tetragonal Ni15IrGe4 [P4/mmm, No. 123] by r2SCAN meta-GGA -> minimum nickel–germanium bond distance d_min 2.49 Å, shortest Ni–Ni distance 2.50 Å, minimum nickel–iridium bond distance d_min 2.51 Å
orthorhombic SrCu2SiS4 [I222, No. 23] by r2SCAN meta-GGA -> minimum silicon–sulfur bond distance d_min 2.14 Å, minimum copper–sulfur bond distance d_min 2.22 Å, minimum strontium–sulfur bond distance d_min 3.11 Å
monoclinic Mg4Cu2Zn3 [C2/m, No. 12] by r2SCAN meta-GGA -> minimum copper–zinc bond distance d_min 2.51 Å, minimum magnesium–copper bond distance d_min 2.60 Å
trigonal Ba3Al2MoO8 [P-3m1, No. 164] by r²SCAN+U -> minimum aluminum–oxygen bond distance d_min 1.70 Å, minimum molybdenum–oxygen bond distance d_min 2.05 Å, minimum barium–oxygen bond distance d_min 2.43 Å
rhombohedral Hf3TiN4 [R-3m, No. 166] by r2SCAN meta-GGA -> minimum titanium–nitrogen bond distance d_min 2.19 Å, minimum hafnium–nitrogen bond distance d_min 2.22 Å
tetragonal Sr2Pt4Ga3Bi [P-4m2, No. 115] by r2SCAN meta-GGA -> minimum platinum–gallium bond distance d_min 2.48 Å, minimum platinum–bismuth bond distance d_min 2.72 Å, minimum strontium–platinum bond distance d_min 3.33 Å
LaAu8Bi3 [R3m] by r2SCAN meta-GGA -> shortest Au–Au distance 2.83 Å, minimum gold–bismuth bond distance d_min 3.26 Å, minimum lanthanum–gold bond distance d_min 3.33 Å
Ba2SrSn2As4 [C2/m] by r²SCAN+rVV10 -> minimum tin–arsenic bond distance d_min 2.66 Å, minimum strontium–arsenic bond distance d_min 3.23 Å, minimum barium–arsenic bond distance d_min 3.39 Å